First-principles data

## CaAu₂In₂ [No. 139]
GGA-PBEsol results
c-axis resistivity–mean free path product: 11.34 10⁻¹⁶ Ω m²

## Pt₄AlSi₃ (011) surface [No. 6], outermost layer 2 Si, subsurface 2 Pt
r²SCAN results
WF: 4.90 eV